First-principles data

| Crystal | Space group | Functional | Remark | Result |
|---|---|---|---|---|
| Nd₂As₄O₉ | P1̄, #2 | DFT (r2SCAN) | - | second-order elastic constant C11 122 GPa; second-order elastic constant C12 30.6 GPa; second-order elastic constant C13 9.0 GPa; second-order elastic constant C22 115 GPa; second-order elastic constant C23 13.8 GPa; second-order elastic constant C33 45.5 GPa |
| γ-Li₃PS₄ | - | DFT (r2SCAN) | - | second-order elastic constant C11 47.4 GPa; second-order elastic constant C12 27.5 GPa; second-order elastic constant C13 22.9 GPa; second-order elastic constant C22 52.3 GPa; second-order elastic constant C23 21.6 GPa; second-order elastic constant C33 59.8 GPa |
| In₄Mg₆La | P6̄m2, #187 | DFT (r2SCAN) | - | second-order elastic constant C11 60.5 GPa; second-order elastic constant C12 43.4 GPa; second-order elastic constant C13 31.8 GPa; second-order elastic constant C33 86.2 GPa; second-order elastic constant C44 30.3 GPa |
| Bi₂La₄N₂Se | C2/m, #12 | r2SCAN+rVV10 | - | second-order elastic constant C44 39.1 GPa; second-order elastic constant C55 10.8 GPa; second-order elastic constant C66 33.3 GPa; second-order elastic constant C15 12.8 GPa; second-order elastic constant C25 5.6 GPa; second-order elastic constant C35 5.2 GPa |
| HfTi2Ni4As4 | Pm | DFT (r2SCAN) | - | second-order elastic constant C44 75.0 GPa; second-order elastic constant C55 64.4 GPa; second-order elastic constant C66 82.5 GPa; second-order elastic constant C15 1.7 GPa; second-order elastic constant C25 4.8 GPa; second-order elastic constant C35 10.2 GPa |
| Ga₃InBa | I4mm, #107 | DFT (r2SCAN) | - | second-order elastic constant C11 69.1 GPa; second-order elastic constant C12 38.6 GPa; second-order elastic constant C13 35.3 GPa; second-order elastic constant C33 82.5 GPa; second-order elastic constant C44 33.9 GPa; second-order elastic constant C66 31.7 GPa |
| CaV(PO4)2 | C2/m | r2SCAN+U | - | second-order elastic constant C11 135 GPa; second-order elastic constant C12 62.5 GPa; second-order elastic constant C13 32.4 GPa; second-order elastic constant C22 249 GPa; second-order elastic constant C23 65.6 GPa; second-order elastic constant C33 122 GPa |
| C₈H₁₆O₅Sn | C2/c, #15 | r2SCAN+rVV10 | - | second-order elastic constant C11 26.0 GPa; second-order elastic constant C12 11.6 GPa; second-order elastic constant C13 16.8 GPa; second-order elastic constant C22 37.7 GPa; second-order elastic constant C23 22.3 GPa; second-order elastic constant C33 50.6 GPa |
| GaPd₄Sr₂Si₃ | P4̄m2, #115 | DFT (r2SCAN) | - | second-order elastic constant C11 160 GPa; second-order elastic constant C12 53.5 GPa; second-order elastic constant C13 89.0 GPa; second-order elastic constant C33 133 GPa; second-order elastic constant C44 47.8 GPa; second-order elastic constant C66 23.2 GPa |
| La2Ni3Zn2 | C2/m | DFT (r2SCAN) | - | second-order elastic constant C11 89.0 GPa; second-order elastic constant C12 60.0 GPa; second-order elastic constant C13 77.9 GPa; second-order elastic constant C22 160 GPa; second-order elastic constant C23 55.9 GPa; second-order elastic constant C33 114 GPa |
| MoWMg₂O₆ | P2₁/c, #14 | r2SCAN+U | - | second-order elastic constant C44 67.4 GPa; second-order elastic constant C55 80.1 GPa; second-order elastic constant C66 102 GPa; second-order elastic constant C15 12.0 GPa; second-order elastic constant C25 8.5 GPa; second-order elastic constant C35 -15.5 GPa |
| NiMgO₃ | R3̄, #148 | r2SCAN+U | - | second-order elastic constant C15 1.4 GPa |
| CdMgO₂ | Pmmn, #59 | DFT (r2SCAN) | - | second-order elastic constant C11 263 GPa; second-order elastic constant C12 100 GPa; second-order elastic constant C13 85.6 GPa; second-order elastic constant C22 241 GPa; second-order elastic constant C23 123 GPa; second-order elastic constant C33 271 GPa |
| In₃Ru₂NiSc₃ | P6̄2m, #189 | DFT (r2SCAN) | - | second-order elastic constant C11 162 GPa; second-order elastic constant C12 116 GPa; second-order elastic constant C13 94.2 GPa; second-order elastic constant C33 137 GPa; second-order elastic constant C44 50.6 GPa |
| Ag₂PSe₅ | P1, #1 | r2SCAN+rVV10 | - | second-order elastic constant C11 70.5 GPa; second-order elastic constant C12 29.4 GPa; second-order elastic constant C13 14.2 GPa; second-order elastic constant C22 59.1 GPa; second-order elastic constant C23 21.2 GPa; second-order elastic constant C33 36.9 GPa |
| ZnCoZrSc | P4mm, #99 | DFT (r2SCAN) | - | second-order elastic constant C11 166 GPa; second-order elastic constant C12 71.2 GPa; second-order elastic constant C13 74.6 GPa; second-order elastic constant C33 154 GPa; second-order elastic constant C44 66.6 GPa; second-order elastic constant C66 67.2 GPa |
| CaMoF5 | C2/c | r2SCAN+U | - | second-order elastic constant C46 -8.1 GPa |
| BiRuY₄ | C2/c, #15 | DFT (r2SCAN) | - | second-order elastic constant C44 24.1 GPa; second-order elastic constant C55 18.1 GPa; second-order elastic constant C66 6.6 GPa; second-order elastic constant C15 13.7 GPa; second-order elastic constant C25 7.7 GPa; second-order elastic constant C35 -17.6 GPa |
| SrTi3(BO3)4 | C2 | r2SCAN+U | - | second-order elastic constant C44 33.5 GPa; second-order elastic constant C55 65.5 GPa; second-order elastic constant C66 90.0 GPa; second-order elastic constant C15 -28.7 GPa; second-order elastic constant C25 -21.9 GPa; second-order elastic constant C35 -52.1 GPa |
| Mn₄Ni₂Zn₃O₁₂ | C2/c, #15 | r2SCAN+U | - | second-order elastic constant C46 2.7 GPa |
| IrFeP | F4̄3m, #216 | DFT (r2SCAN) | elastically unstable | second-order elastic constant C11 356 GPa; second-order elastic constant C12 128 GPa; second-order elastic constant C44 9.2 GPa |
| In₅IrLa | P4/mmm, #123 | DFT (r2SCAN) | - | second-order elastic constant C11 145 GPa; second-order elastic constant C12 39.7 GPa; second-order elastic constant C13 49.0 GPa; second-order elastic constant C33 131 GPa; second-order elastic constant C44 40.9 GPa; second-order elastic constant C66 39.6 GPa |
| PdSe | P42/mbc | DFT (r2SCAN) | - | second-order elastic constant C11 171 GPa; second-order elastic constant C12 72.7 GPa; second-order elastic constant C13 76.0 GPa; second-order elastic constant C33 147 GPa; second-order elastic constant C44 13.7 GPa; second-order elastic constant C66 24.0 GPa |
| InTeO₃Cl | P2₁/c, #14 | r2SCAN+rVV10 | - | second-order elastic constant C44 43.0 GPa; second-order elastic constant C55 21.0 GPa; second-order elastic constant C66 11.5 GPa; second-order elastic constant C15 2.3 GPa; second-order elastic constant C25 -4.8 GPa; second-order elastic constant C35 -18.6 GPa |
| CaFe2AsN | Cmcm | DFT (r2SCAN) | - | second-order elastic constant C44 76.4 GPa; second-order elastic constant C55 82.4 GPa; second-order elastic constant C66 61.8 GPa |
| Co3(C2O4)(SeO3)2 | C2/m | r2SCAN+U | - | second-order elastic constant C11 150 GPa; second-order elastic constant C12 36.6 GPa; second-order elastic constant C13 62.3 GPa; second-order elastic constant C22 148 GPa; second-order elastic constant C23 38.8 GPa; second-order elastic constant C33 127 GPa |
| Sc5ZrC4 | C2/m | DFT (r2SCAN) | - | second-order elastic constant C11 263 GPa; second-order elastic constant C12 59.9 GPa; second-order elastic constant C13 48.9 GPa; second-order elastic constant C22 274 GPa; second-order elastic constant C23 52.0 GPa; second-order elastic constant C33 212 GPa |
| MnCrF4 | P21/c | r2SCAN+U | - | second-order elastic constant C11 130 GPa; second-order elastic constant C12 76.7 GPa; second-order elastic constant C13 67.7 GPa; second-order elastic constant C22 92.9 GPa; second-order elastic constant C23 67.5 GPa; second-order elastic constant C33 119 GPa |
| C13H9N5O2 | P-1 | r2SCAN+rVV10 | - | second-order elastic constant C45 0.5 GPa; second-order elastic constant C46 -0.5 GPa; second-order elastic constant C56 -1.7 GPa |
| Bi₃CaS₆ | P2₁/m, #11 | r2SCAN+rVV10 | - | second-order elastic constant C44 12.4 GPa; second-order elastic constant C55 10.1 GPa; second-order elastic constant C66 18.9 GPa; second-order elastic constant C15 2.3 GPa; second-order elastic constant C25 2.2 GPa; second-order elastic constant C35 5.2 GPa |
| Sn₂FeLa₆S₁₄ | P3, #143 | r2SCAN and HSE06 | - | second-order elastic constant C15 -0.8 GPa |
| C14H26Mo2N3NaO17 | P1 | r2SCAN+U+rVV10 | - | second-order elastic constant C11 31.5 GPa; second-order elastic constant C12 10.2 GPa; second-order elastic constant C13 16.7 GPa; second-order elastic constant C22 37.8 GPa; second-order elastic constant C23 16.8 GPa; second-order elastic constant C33 31.3 GPa |